Computed values

At the r2SCAN+rVV10 shifted to the HSE06 gap level, PuBaBr$_{6}$ (space group No. 148) shows a computed onset above band gap of 0.01 eV, an onset of direct absorption at 10 per μm of 2.67 eV, a direct absorption at 589 nm of 0.00 per μm and an efficiency of an ideal solar cell 0.5 μm thick by direct absorption of 19.0 %.